Computed values

| Compound | Space group | Method | Result |
|---|---|---|---|
| Pd1 Sb1 Sm1 | P6₃/mmc, No. 194 | r²SCAN | elastic stiffness C11 171 GPa; elastic stiffness C12 109 GPa; elastic stiffness C13 55.2 GPa; elastic stiffness C33 105 GPa; elastic stiffness C44 35.5 GPa |
| Fe1 Mn1 V4 | C2/m, No. 12 | r²SCAN | elastic stiffness C44 80.8 GPa; elastic stiffness C55 79.7 GPa; elastic stiffness C66 69.0 GPa; elastic stiffness C15 24.0 GPa; elastic stiffness C25 2.8 GPa; elastic stiffness C35 -4.3 GPa |
| ordered AuGaSe₁.₅S₀.₅ | C2, No. 5 | r²SCAN | elastic stiffness C46 10.8 GPa |
| Heusler Co₂ZrSn | Fm3̄m, No. 225 | r²SCAN | elastic stiffness C11 255 GPa; elastic stiffness C12 116 GPa; elastic stiffness C44 102 GPa |
| VRhIr4 | Cmmm | r²SCAN | elastic stiffness C44 254 GPa; elastic stiffness C55 262 GPa; elastic stiffness C66 253 GPa |
| Ag2 Ba2 Cu1 F14 Mg1 | C2/c, No. 15 | r²SCAN | elastic stiffness C46 9.0 GPa |
| Zr5SiBi3 | P63/mcm | r²SCAN | elastic stiffness C11 197 GPa; elastic stiffness C12 77.2 GPa; elastic stiffness C13 59.4 GPa; elastic stiffness C33 196 GPa; elastic stiffness C44 61.2 GPa |
| AgHgPO4 | Fdd2 | r²SCAN | elastic stiffness C44 12.9 GPa; elastic stiffness C55 0.6 GPa; elastic stiffness C66 33.4 GPa |
| Cr1 F4 Na1 | P2₁/c, No. 14 | r2SCAN+U | elastic stiffness C46 -1.1 GPa |
| BaCuRuO5 | P-1 | r²SCAN | elastic stiffness C45 6.2 GPa; elastic stiffness C46 6.1 GPa; elastic stiffness C56 9.0 GPa |
| F6 In1 Ru1 | C2/m, No. 12 | r2SCAN+rVV10 | elastic stiffness C44 9.9 GPa; elastic stiffness C55 95.5 GPa; elastic stiffness C66 6.3 GPa; elastic stiffness C15 -25.5 GPa; elastic stiffness C25 18.6 GPa; elastic stiffness C35 3.5 GPa |
| Sr2Mn(PO4)(P2O7) | P21/c | r2SCAN+U | elastic stiffness C11 149 GPa; elastic stiffness C12 43.2 GPa; elastic stiffness C13 34.8 GPa; elastic stiffness C22 121 GPa; elastic stiffness C23 23.2 GPa; elastic stiffness C33 150 GPa |
| Mg3Rh4Ge | P4/mmm | r²SCAN | elastic stiffness C11 272 GPa; elastic stiffness C12 92.7 GPa; elastic stiffness C13 98.6 GPa; elastic stiffness C33 243 GPa; elastic stiffness C44 85.1 GPa; elastic stiffness C66 79.4 GPa |
| β-CoGa | - | r²SCAN | elastic stiffness C11 267 GPa; elastic stiffness C12 145 GPa; elastic stiffness C44 122 GPa |
| Ag1 Er1 Se2 | P2₁2₁2₁, No. 19 | r²SCAN | elastic stiffness C44 29.5 GPa; elastic stiffness C55 29.4 GPa; elastic stiffness C66 23.4 GPa |
| O4 Pd1 Ru1 | P2₁/c, No. 14 | r²SCAN | elastic stiffness C44 142 GPa; elastic stiffness C55 108 GPa; elastic stiffness C66 177 GPa; elastic stiffness C15 53.0 GPa; elastic stiffness C25 -8.7 GPa; elastic stiffness C35 62.8 GPa |